amorphous Cu71Zr29; r2SCAN meta-GGA (remark: a learned potential made the glass; this method failed its lab check); total thermal conductivity (600 K): 9.98 W/(m K)
a-Mo$_{72}$Nb$_{12}$Ni$_{16}$; r2SCAN meta-GGA (remark: a learned potential made the glass; some cells are partly ordered; this method failed its lab check); total thermal conductivity (600 K): 14.3 W/(m K)
a-Si$_{17}$Ti$_{9}$W$_{61}$Zr$_{13}$; r2SCAN meta-GGA (remark: a learned potential made the glass; this method failed its lab check); total thermal conductivity (600 K): 9.04 W/(m K)
amorphous Ta80Ni20; r2SCAN meta-GGA (remark: a learned potential made the glass; some cells are partly ordered; this method failed its lab check); total thermal conductivity (600 K): 10.4 W/(m K)
amorphous W78Al22; r2SCAN meta-GGA (remark: a learned potential made the glass; some cells are partly ordered; this method failed its lab check); total thermal conductivity (100 K): 1.84 W/(m K); total thermal conductivity (150 K): 2.60 W/(m K); total thermal conductivity (200 K): 3.33 W/(m K); total thermal conductivity (250 K): 4.07 W/(m K); total thermal conductivity (400 K): 6.28 W/(m K); total thermal conductivity (500 K): 7.79 W/(m K)